First-principles data

formula	space group	system	functional	result
C30H30O6S2	C2, monoclinic	-	r2SCAN+rVV10	electrons per atom (filled shells, S 3p) 2.8; band centre from the valence band top (filled shells, S 3p) -4.94 eV
Al4V8C3N	P-3m1, trigonal	-	r2SCAN	mean Bader basin volume (V) 10.3 Å³; mean Bader basin volume (Al) 16.4 Å³; mean Bader basin volume (C) 10.3 Å³; mean Bader basin volume (N) 9.5 Å³
Sn2CuAgS4	Fmm2, orthorhombic	-	r2SCAN	reflectance (450 nm) 24 %; reflectance (550 nm) 31 %; reflectance (633 nm) 35 %; reflectance (650 nm) 36 %
IrRh4La2Sb3	P-4m2, tetragonal	-	r2SCAN	net spin moment (with spin-orbit coupling) 0.75 μB per formula unit
Sc5Sn3Si	P63/mcm	-	r2SCAN	field gradient Vzz (Sn) 10.2 ×10²¹ V/m²; field gradient's asymmetry (Sn) 0.94; field gradient Vzz (Si) 4.81 ×10²¹ V/m²; field gradient's asymmetry (Si) 0.02
Cu3ScO6	Cmmm, orthorhombic	-0.5% uniaxial strain along [010]	SevenNet-0 (machine-learned potential)	volume 10.4 Å³/atom
AcOF	R-3m, rhombohedral	-	r2SCAN	shear modulus 48 GPa; Young's modulus 126 GPa
AuCuF4	I4/mcm, tetragonal	-	r2SCAN	electrons per atom (filled shells, Cu 3d) 9.5; band centre from the Fermi level (filled shells, Cu 3d) -0.86 eV; electrons per atom (filled shells, Au 5d) 8.9; band centre from the Fermi level (filled shells, Au 5d) -3.91 eV; electrons per atom (filled shells, F 2p) 5.6; band centre from the Fermi level (filled shells, F 2p) -5.20 eV
orthorhombic calcium sulfate (001) grown on rhombohedral Bi4Te3(10-11)	-	-	r2SCAN+rVV10	work of separation 0.27 J/m²; shortest distance across 2.80 Å; interface dipole 0.01 eV
Hg(ClO4)2·6H2O	P-3m1, trigonal	-	r2SCAN+rVV10	electrons per atom (filled shells, Hg 5d) 10; band centre from the valence band top (filled shells, Hg 5d) -3.71 eV; electrons per atom (filled shells, H 1s) 0.3; band centre from the valence band top (filled shells, H 1s) -6.73 eV; electrons per atom (filled shells, Cl 3p) 1.4; band centre from the valence band top (filled shells, Cl 3p) -7.44 eV
Ba5Pt2Sn	I4/mcm	-	r2SCAN	elastic constant (C11) 42.2 GPa; elastic constant (C12) 28.8 GPa; elastic constant (C13) 20.7 GPa; elastic constant (C33) 34.8 GPa; elastic constant (C44) 14.9 GPa; elastic constant (C66) 9.8 GPa
AgCd5Cl12	C2/m	-	r2SCAN+rVV10	energy above hull 12 meV/atom; cohesive energy 2.70 eV/atom; density 4.12 g/cm³